Computed values

Compound  Space group  Method  Result
Ba2 O5 Zr2  P4/mmm, no. 123  r²SCAN  barium 5d density of states at the Fermi energy per eV per barium atom 0.037; zirconium 4d density of states at the Fermi energy per eV per zirconium atom 0.17; oxygen 2p density of states at the Fermi energy per eV per oxygen atom 0.004
Cr1 Cu2 F6  Pnnm, no. 58  r2SCAN+U  copper 3d density of states at the Fermi energy per eV per copper atom 1.57; chromium 3d density of states at the Fermi energy per eV per chromium atom 0.11; fluorine 2p density of states at the Fermi energy per eV per fluorine atom 0.073
Ag2 Au9 Ba1  R3̄m, no. 166  r²SCAN  barium 5d density of states at the Fermi energy per eV per barium atom 0.35; silver 4d density of states at the Fermi energy per eV per silver atom 0.022; gold 5d density of states at the Fermi energy per eV per gold atom 0.083
Ge4 Pd4 Sc3  Immm, no. 71  r²SCAN  scandium 3d density of states at the Fermi energy per eV per scandium atom 0.83; palladium 4d density of states at the Fermi energy per eV per palladium atom 0.34; germanium 4s density of states at the Fermi energy per eV per germanium atom 0.019; germanium 4p density of states at the Fermi energy per eV per germanium atom 0.45
Hf1 Ru3 Ta2  Cmmm, no. 65  r²SCAN  hafnium 5d density of states at the Fermi energy per eV per hafnium atom 0.35; tantalum 5d density of states at the Fermi energy per eV per tantalum atom 0.94; ruthenium 4d density of states at the Fermi energy per eV per ruthenium atom 0.72
Al1 Cu1 Ga1  F4̄3m, no. 216  r²SCAN  copper 3d density of states at the Fermi energy per eV per copper atom 0.053; gallium 4s density of states at the Fermi energy per eV per gallium atom 0.039; gallium 4p density of states at the Fermi energy per eV per gallium atom 0.33; aluminum 3p density of states at the Fermi energy per eV per aluminum atom 0.24
HfSe5  Cmcm  r2SCAN+rVV10  hafnium 5d density of states at the Fermi energy per eV per hafnium atom 0.001; selenium 4p density of states at the Fermi energy per eV per selenium atom 0.004